When SnZnMn₆ (space group Pm) is calculated with DFT-HSE06 (remark: doubtful: the cells may be in different spin or electronic states, so their differences needn't come from the stated change), the total spin moment per formula unit is 0.32 μB.

When zircon-type thulium orthovanadate is calculated with DFT-PBE (remark: other calculations of this phase find no net moment), the net magnetic moment is 2.00 μB per formula unit.

We ran DFT-r2SCAN on fluorite-type radium difluoride and found that its net moment per formula unit is 0.00 μB.

We ran r²SCAN+rVV10 on monoclinic zinc tungsten oxide and found that its total spin moment is 0.00 μB per formula unit.

We ran r²SCAN+D4 on PSI₃ (space group P2₁/m) and found that its net magnetic moment is 0.00 μB/formula unit.

We ran DFT-r2SCAN on Co21B6Sb2 (space group Fm-3m) (remark: the magnetic order is undecided) and found that its total spin moment per formula unit is 24.95 μB.

When TiMnAuP (space group P21/m) is calculated with r²SCAN+rVV10 (remark: the magnetic order is undecided), the magnetic moment is 2.2 μB per formula unit.

When CrTi₄CN₄ (space group I4mm) is calculated with MS0 (remark: another spin order may be lower), the total spin moment per formula unit is 2.29 μB.